When orthorhombic In3AsSb2 (Imm2) is calculated with GGA-PBE, the conventional cell volume (12 atoms) is 414.4 Å³.
We ran PET-OMat-S (machine-learned potential) on rhombohedral Zr3Ge3N8 (R3) and found that its conventional cell volume (hexagonal axes) is 579.8 Å³, its number of formula units Z is 3 and its volume per atom is 13.81 Å³.
We ran r²SCAN on CoAg2CuIn2 (P3m1) and found that its conventional cell volume (Z = 1) is 101.2 Å³.
When HgPb2I2Cl2 (Cm) is calculated with HISS, the conventional cell volume is 571.4 Å³ and the number of formula units Z is 2.
When rhombohedral NaLa3HgO6 (R-3c) is calculated with r²SCANh, the conventional cell volume (hexagonal axes, Z = 6) is 1005 Å³.
We ran r²SCAN on Rh3Zn2Ge (P-3m1) and found that its conventional cell volume (6 atoms) is 80.10 Å³ and its volume per atom is 13.35 Å³.
We ran PET-OMAD-S (machine-learned potential) on rhombohedral GaAlNAs (R3m) and found that its conventional cell volume (hexagonal axes, 12 atoms) is 197.6 Å³ and its volume per atom is 16.46 Å³.
When ZrSi2-type HfGe2 is calculated with r²SCAN, the conventional cell volume (12 atoms) is 213.5 Å³.
When rhombohedral In7As3Bi4 (R3m) is calculated with GGA-PBEsol, the conventional cell volume (hexagonal axes) is 1409 Å³ and the number of formula units Z is 3.
When CaC2-type LuC2 is calculated with RPBE, the conventional cell volume (Z = 2) is 79.38 Å³ and the volume per atom is 13.23 Å³.
When orthorhombic BaMgTi2O6 (Pmm2) is calculated with MACE-MPA-0+D3(BJ) (machine-learned potential), the conventional cell volume is 131.8 Å³ and the number of atoms in the cell is 10.
When hexagonal Zr4SbC2As (P-6m2) is calculated with GGA-PBEsol, the conventional cell volume (Z = 1) is 133.8 Å³.
We ran r²SCAN on monoclinic OsTeSe (P2/m) and found that its conventional cell volume (6 atoms) is 126.8 Å³.
When cubic NiBe2Zn (Fm-3m) is calculated with r²SCAN, the conventional cell volume is 154.4 Å³, the number of atoms in the cell is 16 and the volume per atom is 9.650 Å³.
We ran GGA-PBEsol on Hf3Si2 (P4/mbm) and found that its conventional cell volume is 175.6 Å³ and its number of formula units Z is 2.
When orthorhombic Cs5GeSb2As (Pnma) is calculated with HSE, the conventional cell volume (Z = 4) is 1605 Å³.
We ran GGA-PBE on rhombohedral Mg5ZnO6 (R3) and found that its conventional cell volume (hexagonal axes, 36 atoms) is 439.5 Å³.
We ran PET-OMat-S (machine-learned potential) on trigonal CoAl2 (P-3m1) and found that its conventional cell volume (Z = 1) is 40.95 Å³.
When cubic Cu3PS4 (P-43m) is calculated with r²SCAN, the conventional cell volume is 137.3 Å³ and the number of atoms in the cell is 8.
We ran r²SCAN+rVV10 on rhombohedral K3Cu3P2 (R-3m) and found that its conventional cell volume (hexagonal axes) is 541.9 Å³, its number of formula units Z is 3 and its volume per atom is 22.58 Å³.
We ran r²SCAN on rhombohedral La2MnNiO6 and found that its conventional cell volume (hexagonal axes) is 346.4 Å³ and its number of atoms in the cell is 30.
We ran GGA-PBEsol on rhombohedral SnCd3SSe3 (R3m) and found that its conventional cell volume (hexagonal axes, 24 atoms) is 540.5 Å³ and its volume per atom is 22.52 Å³.
We ran r²SCAN on tetragonal Pr2MgSi2 (P4/mbm) and found that its conventional cell volume is 244.4 Å³ and its number of atoms in the cell is 10.
When Sr3PbO4 (Pm-3m) is calculated with WC, the conventional cell volume (8 atoms) is 136.3 Å³.
We ran GGA-PBEsol on ZrNb2W3 (P4/mmm) and found that its conventional cell volume is 102.3 Å³ and its number of atoms in the cell is 6.
We ran r²SCAN on tetragonal Ti6Sn2O (I4/mmm) and found that its conventional cell volume (Z = 2) is 288.4 Å³.
We ran PBEsol+D3(BJ) on trigonal KLaPbF6 (P3) (remark: doubtful) and found that its conventional cell volume (Z = 1) is 134.9 Å³.
When tetragonal TaNb2Mo5 (I4/mmm) is calculated with r²SCAN+SOC, the conventional cell volume is 262.8 Å³ and the number of atoms in the cell is 16.
When LuUO4 (R-3m) is calculated with r²SCAN+rVV10, the conventional cell volume (hexagonal axes) is 222.8 Å³, the number of atoms in the cell is 18 and the volume per atom is 12.38 Å³.
We ran HSE on cubic CoLi7 (Fm-3m) (remark: not the ground state; doubtful) and found that its conventional cell volume is 576.6 Å³ and its number of formula units Z is 4.
We ran SevenNet-0 (machine-learned potential) on orthorhombic LaCu4Al (Cmmm) and found that its conventional cell volume is 197.6 Å³, its number of formula units Z is 2 and its volume per atom is 16.47 Å³.
When monoclinic KAuBiBr (C2/m) is calculated with optB86b-vdW, the conventional cell volume (Z = 4) is 514.4 Å³.